With PBEsol, we obtain for AlBeY (space group P6̄m2) a cell volume V of 55.56 Å³ and a number of atoms in the cell of 3. With r2SCAN, we obtain for RuNi₂Ca₄C₅ (space group C2) a cell volume V of 385.9 Å³ and a number of formula units Z of 2. With PBEsol, we obtain for FeLiP (space group P4/nmm) a cell volume V (6 atoms) of 78.60 Å³. With PBEsol, we obtain for Cu (space group I4/mmm) a cell volume V (2 atoms) of 22.65 Å³. With r²SCAN+rVV10, we obtain for Sn₅Ge₃Br₁₆ (space group Cm) a cell volume V of 1615 Å³ and a number of formula units Z of 2. With r²SCAN+U, we obtain for Na2Mn5Ge2O10 (space group C2) a cell volume V (38 atoms) of 522.9 Å³ and a volume per atom of 13.76 Å³. Calculations on Sn₂Pb₂MgS₅ (space group R3m) with PBEsol yield a cell volume V (hexagonal axes) of 699.5 Å³ and a number of atoms in the cell of 30. With PBEsol, we obtain for InIr₇ (space group Fm3̄m) a cell volume V of 466.1 Å³ and a number of formula units Z of 4. With r2SCAN, we obtain for CsBrF₆ (space group R3̄m) a cell volume V (hexagonal axes, Z = 3) of 442.1 Å³. Calculations on Si (space group Ia-3) with optB86b-vdW yield a cell volume V (16 atoms) of 294.3 Å³ and a volume per atom of 18.39 Å³. With PBE, we obtain for Ni a cell volume V of 43.50 Å³, a number of atoms in the cell of 4 and a volume per atom of 10.87 Å³. Calculations on TiZrPb₂O₆ (space group P4mm) with MACE-MPA-0 (machine-learned potential) yield a cell volume V of 146.8 Å³, a number of atoms in the cell of 10 and a volume per atom of 14.68 Å³. Calculations on NbAu4Ag (space group P4/mmm) with MACE-MPA-0 (machine-learned potential) yield a cell volume V of 107.6 Å³ and a number of atoms in the cell of 6. Calculations on Zr2Ir6B (space group Fm-3m) with PBE yield a cell volume V of 534.6 Å³ and a number of formula units Z of 4. With PET-OMat-S (machine-learned potential), we obtain for Ti₂ZrHfGe₂ (space group Fmm2) a cell volume V of 430.6 Å³ and a number of formula units Z of 4. With revTPSS, we obtain for ScAuGa (space group P-6m2) a cell volume V of 53.56 Å³, a number of atoms in the cell of 3 and a volume per atom of 17.85 Å³. Calculations on AlScN₂ (space group P2/m) with PBEsol yield a cell volume V of 117.9 Å³ and a number of formula units Z of 3. Calculations on W3MoO12 (space group Pmm2) with SevenNet-0 (machine-learned potential) yield a cell volume V of 231.8 Å³ and a number of formula units Z of 1. Calculations on CsTlF3 (space group Fm-3m) with PBEsol yield a cell volume V of 863.2 Å³ and a number of formula units Z of 8. Calculations on Al₃In₄Sb₆As (space group R3m) with r²SCAN+D3(BJ)-ATM yield a cell volume V (hexagonal axes) of 1315 Å³, a number of atoms in the cell of 42 and a volume per atom of 31.31 Å³. With MACE-MPA-0 (machine-learned potential), we obtain for FeRu (space group Pm3̄m) a cell volume V of 26.05 Å³ and a number of atoms in the cell of 2. With r2SCAN, we obtain for VMnO₃ (space group P1) a cell volume V (Z = 2) of 101.3 Å³. With vdW-DF-cx, we obtain for NbZr₂ (space group I4/mmm) a cell volume V (Z = 2) of 122.6 Å³. Calculations on Ge₆TeSeS₄ (space group Cm) with PBEsol yield a cell volume V (24 atoms) of 506.5 Å³ and a volume per atom of 21.11 Å³. With PET-OMat-S+D3(BJ) (machine-learned potential), we obtain for KRbH₂Cl₄ (space group I422) a cell volume V of 396.5 Å³ and a number of atoms in the cell of 16. With HSE06, we obtain for Y2Se3 (space group Fddd) a cell volume V of 2324 Å³, a number of atoms in the cell of 80 and a volume per atom of 29.05 Å³. With r²SCAN+rVV10, we obtain for PuTlCl₅ (space group C2/c) a cell volume V (Z = 4) of 819.8 Å³. Calculations on Cr₂SrLi₂Se₅ (space group P1̄) with r2SCAN yield a cell volume V of 1291 Å³ and a number of formula units Z of 6. With r²SCAN+rVV10, we obtain for ReTaHf₂S₄Se₄ (space group C2/m) a cell volume V of 516.1 Å³ and a number of atoms in the cell of 24. With r²SCAN+U, we obtain for CaTi2O4-type Cr₂MgO₄ a cell volume V of 262.4 Å³ and a number of formula units Z of 4. With MACE-MPA-0+D3(BJ) (machine-learned potential), we obtain for Mo₂SSe₂Te (space group P3m1) a cell volume V of 124.2 Å³ and a number of atoms in the cell of 6. With LDA, we obtain for ScAsO₄ (space group P2₁/c) a cell volume V of 122.0 Å³ and a number of formula units Z of 2.